First-principles data

| compound | space group | theory | result |
|---|---|---|---|
| Cs2Rb2Na8AsP3 | Fmm2 | r2SCAN meta-GGA | cell volume 2006 Å³; number of formula units Z 4 |
| trigonal CaEuSnCl<sub>6</sub> | P312 | r²SCAN+rVV10 | cell volume 263.1 Å³; number of atoms in the cell 9; volume per atom 29.23 Å³ |
| SrRh4P3 | P4/mmm | MACE-MPA-0 (machine-learned potential) | unit cell volume (Z = 1) 135.8 Å³; volume per atom 16.97 Å³ |
| monoclinic NaAuSe<sub>2</sub> | P2<sub>1</sub>/c | PET-OMAD-S (machine-learned potential) | unit-cell volume (Z = 4) 380.7 Å³; volume per atom 23.79 Å³ |
| rhombohedral Ti<sub>2</sub>Nb<sub>21</sub>S<sub>43</sub> | R3 | r²SCAN+rVV10 | cell volume (hexagonal axes) 3869 Å³; number of formula units Z 3 |
| monoclinic SbAl<sub>5</sub>PAs<sub>5</sub> | Cm | GFN1-xTB (tight binding) | cell volume 501.6 Å³; number of formula units Z 2 |
| orthorhombic BaTi<sub>2</sub>PdAs<sub>4</sub> | Cmcm | r2SCAN meta-GGA | volume of the unit cell 1370 Å³; number of atoms in the cell 64 |
| WC-type MoN | - | PET-OMAD-S (machine-learned potential) | unit-cell volume (Z = 1) 19.79 Å³ |